compound; space group; theory; remark; result
Ba4Ti7TaAs8O4; Pmmm; r²SCAN; the magnetic order is undecided; magnetic moment 0.57 μB per formula unit
cubic NiAcO₃; Pm3̄m; r²SCAN; -; net moment 1.0 μB/formula unit
rhombohedral Na₆PdSi₂; R3̄m; r²SCAN; -; net magnetic moment 0.00 μB/formula unit
Ag9Au17Bi; Imm2; PBEsol; -; net moment per formula unit 0.00 μB
Ti3NbN4; Pmm2; HSE06; another spin order may be lower; total spin moment 2.67 μB per formula unit
hexagonal lithium carbide; P6₃/mmc; r2SCAN+rVV10; -; total magnetic moment 0.00 μB/formula unit
WV2SnS8; P2/m; LDA; another spin order may be lower; magnetic moment per formula unit 1.65 μB
monoclinic Fe₂O(PO₄); C2/c; PBE0; -; magnetic moment per formula unit 0.00 μB
NiRu2Al3; Pmma; r²SCAN; -; total magnetic moment 0.00 μB/formula unit
rhombohedral CoZn₃; R3; r²SCAN; the magnetic order is undecided; magnetic moment per formula unit 0.99 μB
Co2Rh4Be3Al2; I4/mmm; r²SCAN; the magnetic order is undecided; total magnetization 0.00 μB per formula unit
rhombohedral Ga₇Te₁₀; R32; r2SCAN+rVV10; -; total magnetic moment 0.00 μB per formula unit
orthorhombic Zr₃Fe₄Ge₄; Immm; r²SCAN; -; net moment 0.00 μB/formula unit
tetragonal Mn₂ZrGe₂; I4/mmm; LDA; -; magnetic moment 4.57 μB/formula unit
CaV2O6; C2/m; HSE06; -; total magnetization per formula unit 0.00 μ_B
trigonal SrTh₂SiBiSb; P3m1; r2SCAN+rVV10; -; total magnetization per formula unit 0.00 μ_B
orthorhombic zirconium monogermanide; Cmcm; r2SCAN+rVV10; -; magnetic moment per formula unit 0.00 μB
Zn5Se4S; R3m; r²SCAN; -; total magnetic moment 0.00 μB/formula unit
cubic HfTc₂Sb; Fm3̄m; r2SCAN+rVV10; -; total magnetization 0.00 μB per formula unit
FeNi5Al; P4/mmm; PBEsol; not the ground state; total spin moment per formula unit 0.00 μB
monoclinic nickel metavanadate; C2/m; r²SCAN; the magnetic order is undecided; magnetic moment per formula unit 2.00 μB
cubic Mg₃Pd₃Sn₄; Im3̄m; r²SCAN; -; total magnetization 0.00 μB per formula unit
monoclinic Er₂O₂(SO₄); C2/c; r²SCAN; 4f moments left out; total magnetic moment per formula unit 0.00 μB
tetragonal ScMnPt₂; I4/mmm; HSE06; -; total spin moment per formula unit 4.61 μB